First-principles data

## Bi₃LaO₆ (Cmcm, #63)
r2SCAN+rVV10 results
density: 8.61 g/cm³
energy above competing phases: 15 meV/atom
cohesive energy: 4.86 eV/atom

## BiSn₂Sr₅ (I4/mcm, #140)
r²SCAN results
electrons outside the atoms per formula unit: 0.35

## Mg₄BaGe₂ (P4₂/mnm, #136)
r²SCAN results
remark: metallic, and in good metals electrons carry most of the heat
bulk over shear modulus: 1.48
longitudinal sound speed: 4.86 km/s
transverse sound speed: 2.90 km/s
mean sound speed: 3.21 km/s
Debye temperature: 330 K
minimum lattice thermal conductivity: 0.71 W/(m K)

## InTm₂Na₃Se₆ (C2/m, #12), Na vacancy, Wyckoff site 4g, x = 0, y = 0.33, z = 0
HSE06 results
remark: further charges may be stable; 4f levels left out
transition level above valence band (+1/-1): 0.17 eV
transition level below conduction band (+1/-1): 2.03 eV